First-principles data

formula, space group, case, method, remark, result
La2Sb, "I4/mmm, #139", "(101)-oriented surface, La-terminated, with La and Sb beneath and, on the other side, La-terminated, with Sb beneath", r²SCAN+rVV10, -, averaged surface energy E_surf 1.07 J m⁻²; mean tensile surface stress τ (in-plane average) 1.2 N/m
matlockite-type BaHBr, -, at 600 kelvin, r²SCAN+rVV10, -, 100 × F_cubic/F_harmonic at classical thermal displacements 29; four-phonon share of heat-carrying phonon scattering in per cent 26; wave-like tunneling share of κL in percent 11
HOF, P212121, -, PET-OMat-S+D3(BJ) (machine-learned potential), -, lowest zone-center optical phonon frequency (negative if imaginary) 63.73 cm-1
LaGaO3, "I4/mcm, #140", p-type carriers, r²SCAN with spin–orbit coupling, -, Seebeck coefficient S at room temperature and doping concentration 1e+18 cm⁻³ 561 uV/K; Seebeck coefficient S at room temperature and doping concentration 1e+19 cm⁻³ 367 uV/K; Seebeck coefficient S at room temperature and doping concentration 1e+20 cm⁻³ 206 uV/K; Seebeck coefficient S at room temperature and doping concentration 1e+21 cm⁻³ 161 uV/K
Sc2IrPd3Si4, "C222, #21", -, HSE12s, -, N(E) within ~0.4 eV of EF 0.326 states/eV per atom
AlSi3N5, "Pna2_1, #33", -, DFT-r2SCAN, -, ΔEf -1.3 eV per atom
scheelite-type CaZnF4, -, H at an interstitial site (H_i), DD-RSH-CAM, -, E(+1/-1) - E_VBM 8.62 eV; E_CBM - E(+1/-1) 3.25 eV
Ni3Rh5, "P-6m2, #187", "double counting: fixed, bands: r2scan, kelvin: 600", r²SCAN+DMFT at 600 K with a fixed double counting, -, "DMFT magnetic-ion character of the band-edge states (lesser of the two edge values, 0 if there is no gap or a broad band defines it) 0.00 %"
Cu3Cr8SnS16, "R3m, #160", at 300 kelvin, DFT-r2SCAN, -, wavenumber below which vibrational modes carry 50% of the heat current 53 cm-1; wavenumber below which vibrational modes carry 90% of the heat current 102 cm-1
Mn3Fe2Ni2, "R3m, #160", -, SevenNet-l3i5 (machine-learned potential), -, lowest zone-center optical phonon frequency (negative if imaginary) 34.28 cm-1
Al4SnSiS2, "I-4, #82", -, DFT-HSE06, -, computed smallest direct gap 1.846 eV
NaC2O2, P21/c, -, DFT-HSE06, -, computed band gap 4.1 eV
TmCoGe, "Pnma, #62", -, DFT-r2SCAN, 4f levels left out, computed band gap 0.0 eV
Sr2Pd4GeBi3, "P-4m2, #115", -, DFT-r2SCAN, -, EFG Vzz (Sr) -0.55 ×10²¹ V/m²; Sr quadrupolar asymmetry parameter ηQ 0.45; magnitude of e²qQ/h at the Sr site 4.05 MHz; highest-frequency Sr NQR line 0.663 MHz; EFG Vzz (Ge) -7.73 ×10²¹ V/m²; Ge quadrupolar asymmetry parameter ηQ 0.00
Mn2Pd9Bi, "P4/mmm, #123", -, DFT-r2SCAN, -, density of electronic states at εF 0.63 per eV per atom
β-Rb2C2O4, -, n-type carriers, HSE06 with spin–orbit coupling, -, maximum S²σ/τ at room temperature 4.7 ×10¹⁰ W/(m K² s); maximum S²σ/τ at 600 K 12 ×10¹⁰ W/(m K² s); maximum S²σ/τ at 900 K 18 ×10¹⁰ W/(m K² s)